1. HfWC (space group P3m1): DFT (r2SCAN) ΔH$_f$ -0.45 eV/atom
2. K$_2$Pa$_2$Se$_5$ (space group #64): r²SCAN+rVV10 net magnetization 0.094 T
3. MgIn$_4$Bi (space group #63): DFT (r2SCAN) bandwidth of hyperbolic dispersion 0.00 eV, interband ε$_2$ averaged over 800–2500 nm 94
4. PrCoGe$_3$ (space group #107): DFT (r2SCAN) reflectance at a wavelength of 450 nm 52 %, reflectance at a wavelength of 550 nm 59 %, reflectance at a wavelength of 633 nm 58 %, reflectance at a wavelength of 650 nm 58 %
5. NaNi28Zn22Ga5 (space group C2/m): DFT (r2SCAN) crystallographic density D$_x$ 8.73 g cm⁻³, decomposition energy (negative if stable) 32 meV/atom, E$_{coh}$ per atom 3.43 eV/atom, density of states at the Fermi level 0.30 per eV per atom
6. Ga$_7$AlP$_8$ (space group #216), V$_{\mathrm{P}}$, at (0.88, 0.88, 0.88) on a 16e lattice site: r²SCAN with HSE06 band edges (remark: further charges may be stable) E$_{ZPL}$ (hole capture, initial charge 0) 1.23 eV, E$_{rel}$ (h⁺ capture at q = 0) 0.38 eV, average phonon energy ⟨ħω⟩ for hole trapping at a defect of charge 0 21 meV, lower bound on the electron–phonon coupling strength (Huang–Rhys S) for hole capture at defect charge 0 17.8, classical hole capture barrier (q = 0) 0.48 eV, luminescence peak if a centre of charge 0 captures a hole radiatively 0.85 eV
7. double perovskite La$_2$MgTiO$_6$, 600 K: DFT (r2SCAN) κ$_{lat}$ 2.4 W/mK, κ$_{lat}$ without phonon-isotope scattering 2.4 W/mK, κ$_L$ at 100 nm grain size 2.0 W/mK, lattice thermal diffusivity (D$_{lat}$) 0.77 mm²/s, volumetric heat capacity at constant volume 3.18 MJ/(m³ K), heat-capacity-weighted relative anharmonic linewidth (% of phonon frequency) 6.5
8. Ga$_3$BP$_3$Sb (space group #38): PET-OMat-S (machine-learned potential) arithmetic mean of the Voigt and Reuss shear moduli 47.66 GPa, isotropic Young's modulus in the Voigt–Reuss–Hill (VRH) scheme 118.2 GPa, Poisson's ratio ν$_H$ in the Hill approximation 0.240, empirically estimated Vickers hardness 7.196 GPa, aggregate compressional wave velocity V$_P$ 5.595 km/s, aggregate shear-wave velocity V$_S$ 3.272 km/s